First-principles data

1. SrCu2BiF8 (P-1): GGA-PBEsol (remark: another spin order may be lower) net magnetic moment 1.00 μB/formula unit
2. Ag7ZnAu8F32 (I422): PBE0 net magnetic moment 1.00 μB/formula unit
3. PbHg2Br3Cl3 (R3): r2SCAN+rVV10 net magnetic moment 0.00 μB/formula unit
4. V4SiS8 (F-43m): rMS-RPBEl (remark: other calculations of this phase find no net moment) net magnetic moment 4.00 μB/formula unit
5. MoO(PO4) (P4/n): r²SCAN net magnetic moment 0.00 μB/formula unit
6. FeSb3O6 (Ia-3): r2SCAN+U+rVV10 net magnetic moment 0.00 μB/formula unit
7. MnFe2Ni (P3m1): GGA-PBE (remark: doubtful; another spin order may be lower) net magnetic moment 2.05 μB/formula unit
8. orthorhombic CuFe2S3: PBE0 (remark: in its own antiferromagnetic order) net magnetic moment 0.00 μB/formula unit
9. CaFe2S4 (I41/amd): r²SCAN net magnetic moment 0.00 μB/formula unit
10. caesium hexafluoroplatinate(IV) (Cs2PtF6) (P-3m1): HSE net magnetic moment 0.00 μB/formula unit
11. LuPuO4 (I41/amd): r²SCAN net magnetic moment 3.0 μB/formula unit
12. TiVN2 (P4/nmm): r²SCAN net magnetic moment 0.00 μB/formula unit